First-principles data

ZnIn4Se5 (P-3m1) was studied in DFT-r2SCAN, where its cell volume V (Z = 2) equals 590.0 Å³.
Within DFT-PBEsol, RuPt4NiSi4 (Amm2) is found to have a cell volume V (Z = 2) of 281.7 Å³.
La2CdSn (Amm2) was studied in RPBE, where its cell volume V (Z = 2) equals 268.9 Å³.
Within DFT-PBEsol, LiTaO3 (lithium tantalate) (Cmcm) is found to have a cell volume V (Z = 4) of 279.5 Å³ and a volume per atom of 13.97 Å³.
Within DFT-PBEsol, GdAuF6 (R-3) (remark: doubtful) is found to have a cell volume V (hexagonal axes) of 435.2 Å³ and a number of formula units Z of 3.
BeCrF6 (R-3) was studied in r2SCAN+U, where its cell volume V (hexagonal axes, 24 atoms) equals 238.3 Å³.
Zr3Ta3SiGe2 (P-6) was studied in HISS, where its cell volume V equals 162.9 Å³ and its number of formula units Z equals 1.
Within r2SCAN+U, BaCrAsO6 (P312) is found to have a cell volume V of 122.2 Å³ and a number of atoms in the cell of 9.
Fe2NiIr (Cmmm) was studied in DFT-r2SCAN, where its cell volume V (8 atoms) equals 99.52 Å³.
Within DFT-r2SCAN, Rb2HgPdF6 (Fm-3m) is found to have a cell volume V of 693.2 Å³ and a number of formula units Z of 4.
Within rigid-ion Morse (force field), TiSiO4 (titanium orthosilicate) (Cmmm) is found to have a cell volume V (Z = 2) of 112.4 Å³.
Sr(NO3)2 (Pa-3) was studied in r2SCAN+rVV10, where its cell volume V (36 atoms) equals 456.5 Å³.